Simulation summary

Calculations on rhombohedral Sr2La2CoW2O12 in R-3m, no. 166 with r²SCAN+U yield a ΔEf of -2.9 eV/atom. With r2SCAN meta-GGA, we obtain for Fe14CoSi in Cmmm a ΔEf of -0.1 eV/atom. When SnSO4 (Pnma) is measured, the formation enthalpy is -887 kJ/mol (298.15 K). Calculations on monoclinic SnSO4 in P21/c, no. 14 with r2SCAN meta-GGA yield a ΔEf of -1.5 eV/atom. Calculations on trigonal LiTlGeF6 in P312, no. 149 with r2SCAN meta-GGA yield a ΔEf of -2.7 eV/atom.